First-principles data

compound & symmetry & theory & remark & result \\
\hline
cubic perovskite rubidium magnesium trifluoride & - & r²SCAN+D3(BJ) & - & cell volume 66.27 Å³; number of atoms in the cell 5; volume per atom 13.25 Å³ \\
Ti4Zn & #139 & r²SCAN+SOC & - & unit-cell volume (Z = 2) 165.6 Å³ \\
chalcopyrite AISe & - & MS-PBEl & - & conventional cell volume 456.2 Å³; number of formula units Z 4; volume per atom 28.52 Å³ \\
ordered Sr0.5Ca0.5RuP & #74 & PET-OMat-S (machine-learned potential) & - & unit cell volume (24 atoms) 547.5 Å³ \\
FeAu8 & I4/mmm & PBEsol & - & volume of the conventional unit cell (Z = 2) 297.8 Å³ \\
vanadium monoboride & #62 & r²SCAN+rVV10 & - & cell volume V 71.64 Å³; number of atoms in the cell 8; volume per atom 8.956 Å³ \\
Ni3Sn & I4/mmm & CHGNet 0.3.0 (machine-learned potential) & - & unit cell volume (8 atoms) 102.8 Å³; volume per atom 12.85 Å³ \\
C12H8O3 & #2 & r²SCAN+rVV10 & - & volume of the conventional unit cell (Z = 2) 425.0 Å³ \\
Ba2Ag2ZrSe4S & #8 & HSE06 & - & cell volume 529.2 Å³; number of formula units Z 2; volume per atom 26.46 Å³ \\
LaPd2In4 & #62 & r²SCAN & - & unit cell volume (28 atoms) 622.2 Å³ \\
trigonal lithium metaniobate & - & SevenNet-0+D3(BJ) (machine-learned potential) & - & volume of the conventional unit cell (hexagonal axes, 30 atoms) 322.8 Å³ \\
Hf2RhGa3 & #194 & r²SCAN & - & cell volume (Z = 2) 201.1 Å³; volume per atom 16.76 Å³ \\
SrZn2AlGe & #107 & HISS & - & cell volume (10 atoms) 205.0 Å³ \\
Sr2CuPBi & #11 & HISS & - & unit cell volume 303.1 Å³; number of formula units Z 2 \\
La2Ru2Ga3 & #2 & r²SCAN & - & unit-cell volume (7 atoms) 143.0 Å³ \\
stannous telluride & #92 & rev-vdW-DF2 & - & unit cell volume 512.8 Å³; number of formula units Z 8 \\
MnCr2O4 & Fd-3m & rigid-ion Morse (force field) & not the ground state & unit cell volume (56 atoms) 616.0 Å³ \\
Ni2GeSi & P21 & r²SCAN & - & volume of the unit cell (8 atoms) 95.64 Å³; volume per atom 11.96 Å³ \\
ordered Cs0.5Rb0.25K0.25H & #123 & rev-vdW-DF2 & - & unit cell volume 220.6 Å³; number of atoms in the cell 8; volume per atom 27.57 Å³ \\
Li4ZnGaAl2 & #115 & r²SCAN & - & volume of the conventional unit cell 118.9 Å³; number of formula units Z 1 \\
InAl2P2As & #156 & LAK & - & unit cell volume 141.3 Å³; number of formula units Z 1; volume per atom 23.55 Å³ \\
cubic trisodium bismuthide & - & SevenNet-l3i5+D3(BJ) (machine-learned potential) & - & unit cell volume 414.8 Å³; number of formula units Z 4; volume per atom 25.93 Å³ \\
Al2V2O7 & #15 & r²SCAN & - & unit cell volume (44 atoms) 499.7 Å³; volume per atom 11.36 Å³ \\
cubic LaAlO3 & Pm-3m & PBEsol & - & conventional cell volume 53.46 Å³; number of formula units Z 1 \\
ZrTiS2Se2 & P3m1 & PBE+D3(BJ) & - & unit cell volume 126.5 Å³; number of atoms in the cell 6 \\
Ge2SbAlTe5 & #156 & LDA & - & unit-cell volume 240.8 Å³; number of formula units Z 1 \\
uranium boron carbide & #63 & PBE & - & volume of the conventional unit cell 142.1 Å³; number of formula units Z 4 \\
BaRh3PbBi & #187 & r²SCAN & - & conventional cell volume (6 atoms) 134.7 Å³; volume per atom 22.45 Å³ \\
MnFePdNi & #156 & PBEsol & doubtful & conventional cell volume (Z = 1) 46.25 Å³; volume per atom 11.56 Å³ \\
LaAuO2 & #166 & r²SCAN & - & conventional cell volume (hexagonal axes, 12 atoms) 232.7 Å³ \\
W2MoTe6 & P-6m2 & LDA & - & unit-cell volume (9 atoms) 223.5 Å³ \\
La3Cu2Ga & Cmmm & r²SCAN & - & volume of the conventional unit cell (Z = 2) 301.4 Å³; volume per atom 25.12 Å³ \\